According to r²SCAN with HSE06 band edges, fluorine incorporated on the oxygen sublattice (FO) in Ga$_2$Al$_2$As$_2$O$_9$ in #55 (growth environment most conducive to this defect, lattice site 2c (0, 0.5, 0)) has a formation energy with the Fermi level at midgap of 0.85 eV.
At the r²SCAN with HSE06 band edges level, Pr on Sr's site in SrZrO3 in Pnma (in the growth that favours it most) (remark: further charges may be stable) shows a formation energy with the Fermi level at midgap of -2.05 eV.
According to r²SCAN with HSE06 band edges, zirconium incorporated on the scandium sublattice (ZrSc) in BaPr$_2$Sc$_2$O$_7$ in #136 (at the allowed chemical potentials that minimize its formation energy) (remark: further charges may be stable) has a formation energy with the Fermi level at midgap of -1.47 eV.
According to r²SCAN+rVV10 with HSE06 band edges, magnesium incorporated on the scandium sublattice (MgSc) in scandium triiodide in #148 (at the allowed chemical potentials that minimize its formation energy) (remark: further charges may be stable) has a formation energy with the Fermi level at midgap of 0.88 eV.
According to r²SCAN+rVV10 with HSE06 band edges, a niobium-on-copper antisite (NbCu) in KCu$_2$NbSe$_4$ in #40 (4b position, fractional coordinates 0.25, 0.39, 0.25, optimal growth conditions for forming the defect) has a formation energy with the Fermi level at midgap of 2.51 eV.
At the r²SCAN with HSE06 band edges level, tellurium incorporated on the antimony sublattice (TeSb) in LaZnSbO in #129 (at the allowed chemical potentials that minimize its formation energy) shows a formation energy with the Fermi level at midgap of 0.68 eV.
According to r²SCAN with HSE06 band edges, indium incorporated on the zinc sublattice (InZn) in zincite (zinc(II) oxide) (at the allowed chemical potentials that minimize its formation energy) (remark: further charges may be stable) has a formation energy with the Fermi level at midgap of -0.65 eV.
At the r²SCAN+rVV10 with HSE06 band edges level, a vacant bismuth site (VBi) in BiIn$_2$GaS$_6$ in #11 (at the allowed chemical potentials that minimize its formation energy) shows a formation energy with the Fermi level at midgap of 1.60 eV.
According to r²SCAN with HSE06 band edges, In_Cd in CdSO4·H2O in P21/c (in the growth environment that most promotes this defect) has a formation energy with the Fermi level at midgap of 0.26 eV.
According to r²SCAN with HSE06 band edges, lithium incorporated on the magnesium sublattice (LiMg) in calcium ferrite-type magnesium aluminum oxide in #62 (at the allowed chemical potentials that minimize its formation energy) (remark: further charges may be stable) has a formation energy with the Fermi level at midgap of -0.73 eV.
At the r²SCAN with HSE06 band edges level, sulfur incorporated on the nitrogen sublattice (SN) in SrMoN$_3$ in #1 (Wyckoff position 1a at (0.55, 0.87, 0.65), chemical potentials set by the host's decomposition phases) (remark: further charges may be stable) shows a formation energy with the Fermi level at midgap of 1.97 eV.
According to r²SCAN+rVV10 with HSE06 band edges, a vacant cadmium site (VCd) in ordered Cd$_{0.5}$Zn$_{0.5}$Te in #8 (Wyckoff position 2a at (0.24, 0, 0.91), chemical potentials most favourable to the defect) (remark: further charges may be stable) has a formation energy with the Fermi level at midgap of 0.63 eV.